DFT results

When B4 magnesium selenide is calculated with r2SCAN and r2SCAN+rVV10, the highest linear electro-optical (Pockels) coefficient is 1.02 pm/V, the largest EO figure of merit n³r is 9.11 pm/V and the highest n³r normalized by the relative permittivity in the field direction is 1.30 pm/V. We ran r2SCAN on thallium oxyfluoride (space group Pnma, #62) and found that its m$_h$* along b is 1.2 mₑ, its hole effective mass along the a axis is 2.1 mₑ and its hole effective mass along c is 11 mₑ. We ran PET-OMat-S (machine-learned potential) on Co$_6$Ga$_5$Al intermetallic (space group Cmmm, #65) and found that its lowest optical phonon frequency at Γ (imaginary shown as negative) is 110.6 cm^-1. We ran r2SCAN on Si on Hf's site next to Zr on Hf's site in monoclinic HfO2 (space group P21/c) (remark: some electrons of Si_Hf–Zr_Hf(-2) may be the host's own; some electrons of Si_Hf(-2) may be the host's own) and found that its binding energy of the complex for Si$_{\mathrm{Hf}}^{2-}$ + Zr$_{\mathrm{Hf}}^{0}$ → (Si$_{\mathrm{Hf}}$–Zr$_{\mathrm{Hf}}$)$^{2-}$ (energy cost of separating the pair) is 0.04 eV.